Q: What does DFT-r2SCAN give for Sr2Pd3Al4Ge (P-4m2)?
A: The real part ε_1 of the complex permittivity for 633 nm light is -14 and the Im(ε) at 633 nm is 19.